| formula | symmetry | method | result |
|---|---|---|---|
| CoAg | #187 | GGA-PBEsol | unit cell volume 27.60 Å³; number of atoms in the cell 2; volume per atom 13.80 Å³ |
| NbW<sub>3</sub> | #123 | SevenNet-0 (machine-learned potential) | unit cell volume 66.32 Å³; number of atoms in the cell 4 |
| GaAs | - | rSCAN | unit cell volume 183.3 Å³; number of formula units Z 4 |
| CaFeC | #129 | HSEsol | unit cell volume (Z = 2) 94.33 Å³ |
| pseudobrookite Fe<sub>2</sub>TiO<sub>5</sub> | - | GGA-PBEsol | unit cell volume 360.0 Å³; number of atoms in the cell 32; volume per atom 11.25 Å³ |
| HfS2 | Pa-3 | DFT-LDA | unit cell volume 235.6 Å³; number of formula units Z 4; volume per atom 19.63 Å³ |
| PdSe<sub>2</sub>F | #20 | r²SCAN-L | unit cell volume (Z = 4) 309.4 Å³; volume per atom 19.33 Å³ |
| CuGeSiP<sub>3</sub> | #9 | GGA-PBEsol | unit cell volume 442.6 Å³; number of atoms in the cell 24 |
| PtPdTe<sub>4</sub> | #14 | PET-MAD-S 1.6 (machine-learned potential) | unit cell volume 300.0 Å³; number of atoms in the cell 12 |
| Ce<sub>2</sub>HfO<sub>6</sub> | #164 | PET-OMat-S (machine-learned potential) | unit cell volume 113.9 Å³; number of formula units Z 1; volume per atom 12.66 Å³ |
| CoPtNi3Al3 | P4mm | PET-OMat-S (machine-learned potential) | unit cell volume (Z = 1) 97.50 Å³ |
| CaCoOS | #36 | HISS | unit cell volume (16 atoms) 274.5 Å³; volume per atom 17.16 Å³ |
| Ge | #139 | r²SCAN | unit cell volume (8 atoms) 193.4 Å³; volume per atom 24.18 Å³ |
| Ca<sub>2</sub>InSn | #11 | r²SCAN | unit cell volume 246.2 Å³; number of atoms in the cell 8; volume per atom 30.78 Å³ |
| tetragonal zircon BiVO<sub>4</sub> | #141 | DFT-LDA | unit cell volume (Z = 4) 329.5 Å³ |
| C<sub>23</sub>H<sub>11</sub>F<sub>5</sub>O<sub>2</sub>S<sub>2</sub> | #2 | rVV10 | unit cell volume (86 atoms) 904.7 Å³ |